DFT results

compound  space group  method  hole mass within layers [m_e]  hole density of states mass [m_e]  effective density of valence states at 300 K [per cm³]  distance to the next valence band of its spin [eV]  distance to the valence top of the other spin [eV]
MnFeBr4  #12  r2SCAN+U+rVV10  1.4  2.2  8e+19  0.01  0.31
chromium oxybromide  #59  r2SCAN+U+rVV10  0.88  0.92  2.2e+19  0.39  0.96